First-principles data

We ran DFT (r2SCAN) on Nb5Mo4Au (space group P4/mmm) and found that its absorption of a small sphere in water (400 to 700 nm) is 11 μm²/μm³ and its absorption of a small sphere in water (700 to 1350 nm) is 3.2 μm²/μm³. When La$_{2}$Ru$_{3}$Al (space group P6$_{3}$/mmc) is calculated with DFT (r2SCAN), the absorption of a small sphere in water (400 to 700 nm) is 13 μm²/μm³ and the absorption of a small sphere in water (700 to 1350 nm) is 3.6 μm²/μm³. When TiNbSe$_{4}$ (space group C2/m) is calculated with r2SCAN+rVV10, the absorption of a small sphere in water (400 to 700 nm) is 17 μm²/μm³ and the absorption of a small sphere in water (700 to 1350 nm) is 7.1 μm²/μm³. When Ba$_{3}$LaO$_{4}$ (space group C2/m) is calculated with DFT (r2SCAN), the absorption of a small sphere in water (400 to 700 nm) is 3.2 μm²/μm³ and the absorption of a small sphere in water (700 to 1350 nm) is 40 μm²/μm³. We ran DFT (r2SCAN) on CuAsSe (space group Pnma) and found that its absorption of a small sphere in water (400 to 700 nm) is 11 μm²/μm³ and its absorption of a small sphere in water (700 to 1350 nm) is 4.3 μm²/μm³. We ran DFT (r2SCAN) on SrNi$_{4}$B$_{4}$ (space group P4$_{2}$/n) and found that its absorption of a small sphere in water (400 to 700 nm) is 20 μm²/μm³ and its absorption of a small sphere in water (700 to 1350 nm) is 6.1 μm²/μm³.